Q: What does PBEsol give for CaPdZnGe in R3m?
A: The cell volume V (hexagonal axes) is 242.0 Å³ and the number of atoms in the cell is 12.

Q: What does PET-MAD-S 1.6 (machine-learned potential) give for Cd5S4Se in No. 82?
A: The unit cell volume is 520.3 Å³, the number of formula units Z is 2 and the volume per atom is 26.01 Å³.

Q: What does mBEEF give for Au3Ag in No. 69?
A: The unit cell volume (Z = 4) is 272.4 Å³.

Task: estimate the r2SCAN+rVV10 result for Ge2SeS in P21/m.
Answer: cell volume V (16 atoms) 353.8 Å³ and volume per atom 22.11 Å³

Q: What does r2SCAN+rVV10 give for Ge2As2Se5 in P-3m1?
A: The unit-cell volume is 203.0 Å³, the number of formula units Z is 1 and the volume per atom is 22.55 Å³.

Q: What does r2SCAN+rVV10 give for TlAlS2 in I4/mcm?
A: The unit cell volume (16 atoms) is 371.8 Å³.

Task: estimate the r²SCAN result for Rb3Ba5Ni4Ir4O24 in P-6m2.
Answer: unit cell volume (40 atoms) 544.4 Å³ and volume per atom 13.61 Å³

Q: What does PBEsol give for ReSb2O5 in No. 5?
A: The unit-cell volume (32 atoms) is 436.8 Å³.